Li2In2GeS6 in Cc, no. 9; r2SCAN; cell volume (44 atoms) 1012 Å³
Ge4SSeTe2 in Pm, no. 6; rVV10; unit cell volume 216.7 Å³; number of formula units Z 1
Eu2FeO3 in C2/c, no. 15; PBE+U; conventional cell volume 751.7 Å³; number of formula units Z 8
TiSnSSe3 in P3m1; PBE+D3(BJ); volume of the conventional unit cell 135.9 Å³; number of formula units Z 1; volume per atom 22.65 Å³
LaNi4Ga in Cmmm, no. 65; r2SCAN; conventional cell volume 174.7 Å³; number of formula units Z 2
Mo2IrNi in P4/mmm, no. 123; PET-OMat-S (machine-learned potential); unit cell volume (Z = 1) 56.26 Å³
Ti2AgIn in P4mm, no. 99; LDA; unit cell volume 68.14 Å³; number of atoms in the cell 4
PoSe3 in Im-3m, no. 229; PBEsol; cell volume 201.4 Å³; number of formula units Z 2
Ga2Al2PAs3 in Pmm2, no. 25; PET-MAD-S 1.6 (machine-learned potential); volume of the conventional unit cell (8 atoms) 177.9 Å³; volume per atom 22.24 Å³
ZrHfSn in P4/nmm; PET-MAD-S 1.6 (machine-learned potential); unit cell volume (6 atoms) 136.6 Å³
ZrSe2 in P4_2/nmc, no. 137; GFN1-xTB (tight binding); cell volume (Z = 2) 142.9 Å³
Ba15TmHf16O48 in Cm; r2SCAN0; unit-cell volume (Z = 2) 2296 Å³
LiYSe2 in I4_1/amd, no. 141; AM05; unit cell volume 362.3 Å³; number of formula units Z 4
BaSrV3O9 in Cc, no. 9; PBE+U; cell volume V (56 atoms) 803.6 Å³; volume per atom 14.35 Å³
Ni4SnAs3 in Imm2, no. 44; r2SCAN; unit cell volume 235.4 Å³; number of atoms in the cell 16; volume per atom 14.71 Å³
Sc4NiPd3 in Im-3m, no. 229; r2SCAN; cell volume 277.8 Å³; number of atoms in the cell 16
ordered In1.5Al0.5O3 in Pnma, no. 62; HSE06; conventional cell volume 504.8 Å³; number of atoms in the cell 40
TiAu4 in Pnma, no. 62; MACE-MPA-0 (machine-learned potential); volume of the unit cell (Z = 4) 349.0 Å³
GaGeSbS4 in I-4m2; LDA; cell volume 278.7 Å³; number of formula units Z 2; volume per atom 19.90 Å³
Hf2TaZrS8 in P3m1, no. 156; rVV10; volume of the conventional unit cell 265.0 Å³; number of atoms in the cell 12
BaGa4Ge3 in P4/mmm; PET-OMat-S (machine-learned potential); cell volume (8 atoms) 182.5 Å³; volume per atom 22.81 Å³
Al4NPAs2 in P-4m2, no. 115; GFN1-xTB (tight binding); unit cell volume 149.7 Å³; number of formula units Z 1
PbRuO3 in Pm-3m; PBE (remark: doubtful); unit cell volume 63.50 Å³; number of atoms in the cell 5; volume per atom 12.70 Å³
TaW3Mo2N6 in P3m1, no. 156; PET-OMat-S (machine-learned potential); conventional cell volume (12 atoms) 124.9 Å³